First-principles data

r2SCAN meta-GGA predicts that CrMgNa2F7 weberite has a conventional cell volume (Z = 4) of 537.2 Å³ and a volume per atom of 12.21 Å³.

DFT (PBE) gives rhombohedral Ga13Ge2 in No. 166 a conventional cell volume (hexagonal axes) of 1102 Å³ and a number of formula units Z of 3.

LAK predicts that rhombohedral CaSrSbI in No. 160 has a unit-cell volume (hexagonal axes) of 466.2 Å³ and a number of formula units Z of 3.

DFT (PBEsol) predicts that monoclinic Ge2Si in No. 12 has a conventional cell volume of 263.2 Å³ and a number of formula units Z of 4.

DFT (PBEsol) gives Nb5Pb in Cmmm a unit cell volume (Z = 2) of 220.5 Å³.

rVV10 predicts that rhombohedral Ag2TeBr6 in No. 148 has a unit cell volume (hexagonal axes, Z = 3) of 798.5 Å³ and a volume per atom of 29.57 Å³.

DFT (PBEsol) gives rhombohedral Ga3IrNb2 in No. 166 a cell volume (hexagonal axes, 18 atoms) of 273.3 Å³ and a volume per atom of 15.19 Å³.

r2SCAN+D3(BJ) predicts that alpha-WCl6 has a conventional cell volume (hexagonal axes, Z = 3) of 537.8 Å³.